At the DFT-r2SCAN level, Cu4CaGe2 (space group I4/mcm, No. 140) shows a magnetic moment per formula unit of 0.00 μB. According to r2SCAN+D3(BJ), HfV2SSe5 (space group P3m1) (remark: another spin order may be lower) has a total spin moment per formula unit of 2.11 μB. According to DFT-HSE06, Cu3Ni4Co (space group Cmmm, No. 65) (remark: doubtful: it relaxed to a cell whose proportions differ from the given one's by over 8%; another spin order may be lower) has a magnetic moment per formula unit of 5.37 μB. At the DFT-HSE06 level, Bi2(SeO3)2(SeO4) (space group C2/c) shows a magnetic moment per formula unit of 0.00 μB. At the RS-DDH level, Sr3NiO4 (space group R-3c) (remark: other calculations of this phase find no net moment) shows a magnetic moment per formula unit of 2.0 μB. According to DFT-PBE, NiSiS (space group P213, No. 198) has a magnetic moment per formula unit of 0.00 μB. At the DFT-r2SCAN level, GaLaBa2O5 (space group Ima2, No. 46) shows a magnetic moment of 0.00 μB per formula unit. At the DFT-r2SCAN level, zircon-type ZrSiO4 shows a net moment per formula unit of 0.00 μB. According to r2SCAN+rVV10, SnSr2 (space group Fm-3m, No. 225) has a net magnetic moment of 0.00 μB per formula unit. According to DFT-r2SCAN, AlMoTi2 (space group Fm-3m, No. 225) has a net magnetic moment of 0.00 μB per formula unit. According to DFT-r2SCAN, CuAg3S2 (space group I41/a, No. 88) has a magnetic moment of 0.00 μB per formula unit. At the optB86b-vdW level, Pb2TlO2Br3 (space group C2/m, No. 12) shows a net magnetic moment of 0.00 μB per formula unit. At the r2SCAN+U level, MnBa2O3F (space group P4/nmm, No. 129) shows a total spin moment of 4.00 μB/formula unit. According to DFT-PBE, HfVSi (space group P4/nmm) has a total magnetic moment per formula unit of 0.00 Bohr magnetons. According to DFT (LDA), AlFe3 (space group Fm-3m, No. 225) has a total spin moment per formula unit of 5.31 μB. According to revPBE+D3, spinel Fe2GeO4 (remark: D3 may have made this false) has a net moment per formula unit of 8.00 μB. According to r2SCANh, BiIn2P (space group I-42d, No. 122) has a magnetic moment per formula unit of 0.00 μB. According to DFT-r2SCAN, Os3O8 (space group Cmmm) (remark: the magnetic order is undecided) has a total spin moment of 0.00 μB per formula unit. According to DFT-PBEsol, AuNi2Fe (space group R-3m, No. 166) (remark: another spin order may be lower) has a total magnetic moment of 3.97 μB per formula unit. At the DFT-PBEsol level, Fe12Mo12C5 (space group F-43m, No. 216) shows a magnetic moment per formula unit of 0.00 μB. At the DFT-r2SCAN level, Ir2Sc2B (space group Pmmm, No. 47) shows a magnetic moment of 0.00 μB/formula unit. According to DFT-PBE, ZnMnSrSb2 (space group Pnma, No. 62) has a total magnetic moment per formula unit of 0.00 μB. At the DFT-PBE level, Fe6Ru (space group C2/m, No. 12) (remark: another spin order may be lower) shows a total spin moment of 14.43 μB/formula unit. According to r2SCAN+rVV10, Ge2TeSe (space group C2/m, No. 12) has a magnetic moment of 0.00 μB/formula unit. According to DFT-PBEsol, FeMn3Hf2 (space group P63/mmc, No. 194) has a magnetic moment per formula unit of 2.37 μB. At the DFT-r2SCAN level, VCdCaO3Te (space group P1, No. 1) (remark: the magnetic order is undecided) shows a magnetic moment per formula unit of 1.00 μB. According to DFT-r2SCAN, Al8Na7KSi8O32 (space group P1, No. 1) has a total magnetic moment of 0.00 μB per formula unit. According to optPBE-vdW, Au3RuCa2O6 (space group C2/m, No. 12) (remark: another spin order may be lower) has a total magnetic moment per formula unit of 2.35 Bohr magnetons. According to DFT (LDA), Fe3Ni4 (space group Immm) has a total magnetic moment of 10.25 μB per formula unit. According to DFT-HSE06, Mg2Ge3O8 (space group P4332) has a total spin moment per formula unit of 0.00 μB. At the DFT-r2SCAN level, Ti3Hf3Sb2As (space group P-62m, No. 189) (remark: the magnetic order is undecided) shows a total spin moment of 0.9 μB per formula unit. According to DFT-r2SCAN, Sn7Ir3 (space group Im-3m, No. 229) has a total magnetic moment of 0.00 μB per formula unit.